Computed values

At the r2SCAN+rVV10 level, AgMg2InS4 (No. 8) shows a unit-cell volume (Z = 2) of 372.6 Å³. According to r2SCAN+rVV10, Tl2SrPbSi2Te6 (P-31c) has a unit cell volume of 859.4 Å³ and a number of formula units Z of 2. According to r²SCAN, Mn5SiO12 (Cmmm) has a volume of the conventional unit cell (36 atoms) of 321.8 Å³. At the r²SCAN level, beta-ThSi2 shows a cell volume V (Z = 1) of 61.26 Å³. According to HSE06, RbBa2O6At (R-3) has a unit-cell volume (hexagonal axes) of 554.3 Å³ and a number of atoms in the cell of 30. According to SevenNet-0 (machine-learned potential), Mg3Pd (No. 194) has a unit cell volume (Z = 2) of 157.3 Å³. At the r²SCAN level, Ta2GaC (R-3m) shows a unit cell volume (hexagonal axes) of 172.3 Å³ and a number of formula units Z of 3. At the r²SCAN level, antifluorite K2Se shows a unit cell volume of 453.5 Å³ and a number of formula units Z of 4.